NbHfB2 in Amm2, (001) surface plane; RPBE; RPBE adsorption energy of O: -1.923 eV
CuAsTe in Pnma, (100) surface plane; RPBE (remark: relaxed again to a volume 9% larger than its try's); RPBE adsorption energy of O: 1.482 eV; adsorption energy of OOH calculated with the RPBE functional: 4.29 eV; RPBE adsorption energy difference ΔE_O − ΔE_OOH: -2.81 eV
Co7Fe9 in Pm-3m, (110) surface plane; RPBE; RPBE adsorption energy of O: -0.585 eV
ZnRhSb in F-43m, (111) surface plane; RPBE; RPBE adsorption energy of O: 1.44 eV; adsorption energy of CO calculated with the RPBE functional: -1.19 eV; RPBE adsorption energy difference ΔE_O − ΔE_CO: 2.63 eV
Nb3YSe6 in P6322, (0001) surface plane; RPBE; RPBE adsorption energy of O: -0.61 eV; adsorption energy of CO calculated with the RPBE functional: -0.76 eV; RPBE adsorption energy difference ΔE_O − ΔE_CO: 0.15 eV
Hf9In4N6 in P-3m1, (0001) surface plane; RPBE; RPBE adsorption energy of O: 0.45 eV; adsorption energy of OH calculated with the RPBE functional: 0.16 eV; RPBE adsorption energy difference ΔE_O − ΔE_OH: 0.29 eV
Rh3Er2Ge in R-3m, (01-12) surface plane; RPBE; RPBE adsorption energy of O: -1.32 eV; RPBE adsorption energy of N: -0.56 eV; RPBE adsorption energy difference E_ads(N) − E_ads(O): 0.763 eV